DFT results

monoclinic Mg4Ni3 (space group #12) was studied in MACE-MPA-0 (machine-learned potential), where its volume of the conventional unit cell (Z = 2) equals 228.8 Å³.
Within MACE-MPA-0+D3(BJ) (machine-learned potential), Hg2Zn6S6TeSe (space group Pm) is found to have a volume of the conventional unit cell (16 atoms) of 351.8 Å³.